Simulation summary

Calculations on CdZn3S2Se2 (Amm2) with r2SCAN yield a unit cell volume (16 atoms) of 360.3 Å³ and a volume per atom of 22.52 Å³.
With PBEsol, we obtain for monoclinic K<sub>2</sub>Na<sub>2</sub>PdPtAs<sub>4</sub> (C2/m) a volume of the conventional unit cell (Z = 2) of 479.1 Å³ and a volume per atom of 23.96 Å³.
Calculations on hexagonal Sc<sub>2</sub>CuAl<sub>3</sub> (P6<sub>3</sub>/mmc) with r2SCAN yield a unit-cell volume (12 atoms) of 204.1 Å³.
With PBEsol, we obtain for tetragonal GeC (P4<sub>2</sub>/mnm) a unit cell volume of 101.0 Å³, a number of atoms in the cell of 8 and a volume per atom of 12.63 Å³.
Calculations on TaBSe (R-3m) with optB86b-vdW yield a cell volume V (hexagonal axes) of 270.5 Å³ and a number of formula units Z of 6.
With MACE-MPA-0 (machine-learned potential), we obtain for monoclinic FeZnO<sub>2</sub> (C2/m) (remark: not the ground state; doubtful: it relaxed to a cell whose proportions differ from the given one's by over 8%) a unit cell volume of 84.19 Å³, a number of atoms in the cell of 8 and a volume per atom of 10.52 Å³.
With MACE-MPA-0 (machine-learned potential), we obtain for hexagonal Mn<sub>6</sub>NiBi<sub>2</sub> (P-62m) (remark: doubtful: it relaxed to a cell whose proportions differ from the given one's by over 8%) a volume of the conventional unit cell (9 atoms) of 153.3 Å³.
With r2SCAN+rVV10, we obtain for monoclinic C<sub>8</sub>H<sub>8</sub>OS<sub>2</sub> (P2<sub>1</sub>) a unit cell volume of 385.7 Å³ and a number of atoms in the cell of 38.
Calculations on TiAg2Al5 (I4/mmm) with r2SCAN+rVV10 yield a unit-cell volume of 254.0 Å³, a number of atoms in the cell of 16 and a volume per atom of 15.88 Å³.
Calculations on rhombohedral FeInF<sub>6</sub> (R-3m) with PBEsol (remark: not the ground state; doubtful) yield a unit cell volume (hexagonal axes, 24 atoms) of 264.9 Å³.
Calculations on 1T-SnSe2 (P-3m1) with LDA yield a conventional cell volume (3 atoms) of 74.11 Å³ and a volume per atom of 24.70 Å³.
Calculations on BaSrMgIrO6 (F-43m) with r2SCAN yield a volume of the unit cell (Z = 4) of 510.4 Å³.
Calculations on cubic ZrRuRhIn (F-43m) with r2SCAN yield a unit cell volume (16 atoms) of 268.2 Å³.
With r2SCANh, we obtain for monoclinic Mg<sub>18</sub>Hg<sub>17</sub>AlS<sub>36</sub> (C2) a conventional cell volume (Z = 2) of 3465 Å³.
With r2SCAN, we obtain for LiBC (P-6m2) a cell volume V of 22.94 Å³ and a number of formula units Z of 1.
Calculations on trigonal CdHgZn<sub>2</sub>S<sub>4</sub> (P3m1) with PW91 yield a cell volume V of 186.1 Å³ and a number of formula units Z of 1.
With r2SCAN, we obtain for orthorhombic Sr(AsF<sub>6</sub>)(BF<sub>4</sub>) (Pnma) a volume of the conventional unit cell (52 atoms) of 709.3 Å³.
With PET-OMat-S (machine-learned potential), we obtain for tetragonal Nb<sub>3</sub>V<sub>2</sub>N<sub>5</sub> (I4/mmm) a cell volume (Z = 2) of 205.3 Å³.
Calculations on monoclinic K<sub>2</sub>EuGeSe<sub>5</sub> (P2<sub>1</sub>/c) with PBEsol yield a volume of the conventional unit cell of 1007 Å³ and a number of atoms in the cell of 36.
With vdW-DF-C09, we obtain for orthorhombic C<sub>2</sub>H<sub>3</sub>P (Cmc2<sub>1</sub>) a cell volume of 295.1 Å³ and a number of atoms in the cell of 24.
With optB88-vdW, we obtain for monoclinic HfPtSSe<sub>3</sub> (Pm) a unit-cell volume of 138.6 Å³, a number of formula units Z of 1 and a volume per atom of 23.09 Å³.
Calculations on hexagonal HfZr<sub>2</sub>B<sub>6</sub> (P6/mmm) with optB86b-vdW yield a volume of the conventional unit cell (Z = 1) of 91.09 Å³.
Calculations on orthorhombic KNa<sub>3</sub>I<sub>4</sub> (Cmmm) with LDA yield a unit-cell volume of 527.7 Å³ and a number of atoms in the cell of 16.
Calculations on orthorhombic Cu<sub>6</sub>InP<sub>3</sub> (Pmm2) with r2SCAN+rVV10 yield a unit-cell volume (20 atoms) of 305.4 Å³.
Calculations on W2MoAl7Co (Cm) with vdW-DF2 yield a cell volume of 337.1 Å³ and a number of atoms in the cell of 22.
With r2SCAN+rVV10, we obtain for triclinic Er(IO<sub>3</sub>)<sub>3</sub>·2H<sub>2</sub>O (P-1) a unit cell volume (Z = 2) of 462.1 Å³ and a volume per atom of 12.16 Å³.
With r2SCAN, we obtain for rhombohedral GaAlP<sub>2</sub> (R-3m) a volume of the unit cell (hexagonal axes) of 496.9 Å³, a number of formula units Z of 6 and a volume per atom of 20.70 Å³.
With PBEsol, we obtain for A15 Nb3Sn (Pm-3n) a conventional cell volume of 144.9 Å³ and a number of formula units Z of 2.
With SevenNet-l3i5+D3(BJ) (machine-learned potential), we obtain for monoclinic ScVCl<sub>8</sub> (P2) a cell volume (10 atoms) of 243.9 Å³.
Calculations on hexagonal TiPdSi (P-62m) with HSEsol yield a cell volume V of 128.9 Å³, a number of formula units Z of 3 and a volume per atom of 14.32 Å³.
With TM, we obtain for cubic Nb<sub>3</sub>Pd (Pm-3n) a cell volume (Z = 2) of 136.9 Å³.
With r2SCAN, we obtain for tetragonal NaPdGe (P4/nmm) a unit cell volume (Z = 2) of 124.7 Å³ and a volume per atom of 20.78 Å³.